[r2SCAN] Sc2CSe [R-3m]: net magnetic moment = 0.00 μB/formula unit
[PBEsol] Ga3O3N [R-3m, No. 166]: net magnetic moment = 0.00 μB per formula unit
[r2SCAN] InHfY2N [P4/mmm, No. 123]: net magnetic moment = 0.81 μB per formula unit
[r2SCAN] AlPd6Mo [P4/mmm, No. 123] (remark: other calculations of this phase find no net moment): total magnetic moment = 1.23 μB per formula unit
[r2SCAN] beryllium arsenide [Ia-3, No. 206]: magnetic moment per formula unit = 0.00 μB
[r2SCAN] Zr4GdN5 [P4/nmm, No. 129] (remark: the magnetic order is undecided): net magnetic moment = 0.00 μB per formula unit
[PBE] BaCoSnSe4 [I-4] (remark: another spin order may be lower): total spin moment = 3.00 μB/formula unit
[PBE+U] Mn2SrLiF8 [I422, No. 97]: total magnetic moment per formula unit = 0.00 μB
[r2SCAN] AlZrHf2 [P6_3/mmc, No. 194]: total spin moment per formula unit = 0.00 μB
[PBEsol] KCu2Se2 [I4/mmm]: magnetic moment = 0.00 μB per formula unit
[r²SCAN+U+rVV10] CuFeC2O6 [P-1, No. 2]: net magnetic moment = 0.00 μB per formula unit
[HSE06] GaCo3Fe2 [C2/m, No. 12] (remark: another spin order may be lower): net moment per formula unit = 11.70 μB
[r2SCAN] Sc4N3 [R-3m, No. 166]: magnetic moment per formula unit = 0.00 μB
[WC] Ga2CuGd [Cmmm, No. 65] (remark: another spin order may be lower): net magnetic moment = 7.15 μB per formula unit
[r2SCAN] Pd2Be4Se5S [P-4m2, No. 115]: magnetic moment = 0.00 μB per formula unit
[r2SCAN] Pd4RhHf [Cmmm, No. 65] (remark: the magnetic order is undecided): total spin moment = 0.00 μB per formula unit
[LDA] KMnBi [P4/nmm]: magnetic moment = 0.00 μB/formula unit
[HLE17] SrRuFeO6 [P312] (remark: doubtful): magnetic moment = 0.00 μB per formula unit
[PBEsol] Mg3Mn3Se2Te4 [Cm, No. 8] (remark: another spin order may be lower): magnetic moment = 15.0 μB/formula unit
[OFR2] Ni4Co3 [R3, No. 146] (remark: another spin order may be lower): total spin moment = 7.52 μB/formula unit
[r²SCAN+D3(BJ)] MnSrAs [P4/nmm, No. 129] (remark: not the ground state; doubtful: it relaxed to a cell whose proportions differ from the given one's by over 8%): net magnetic moment = 3.96 μB per formula unit
[r2SCAN] PtPdNi2 [C2/m] (remark: another spin order may be lower): net magnetic moment = 2.24 μB per formula unit
[r2SCAN] AgV2SrO6 [Cmmm, No. 65] (remark: another spin order may be lower): magnetic moment per formula unit = 1.0 μB
[r2SCAN] Ca3Sc4O8 [R-3m]: net magnetic moment = 0.00 μB per formula unit
[OFR2] MnPd2O6 [P-31m]: magnetic moment = 3.00 μB per formula unit
[PBE] Fe5Co4Ni [P4/mmm] (remark: another spin order may be lower): magnetic moment per formula unit = 21.70 μB
[PBE+U] ZnFeS3O8 [C2, No. 5]: total spin moment per formula unit = 0.00 μB
[r2SCAN] Fe6Zn2S11 [C2, No. 5]: total magnetic moment per formula unit = 0.00 μB
[LDA] Au2Y3 [P4/mbm, No. 127]: net moment = 0.00 μB/formula unit
[PBE] W5Ge3 [I4/mcm, No. 140]: net magnetic moment = 0.00 μB per formula unit
[PBEsol] Pd2CoFe9 [P4/mmm, No. 123] (remark: another spin order may be lower): total magnetic moment = 26.48 μB per formula unit
[r²SCAN+U] MnLiNaO3 [C2/m, No. 12]: total spin moment = 3.0 μB per formula unit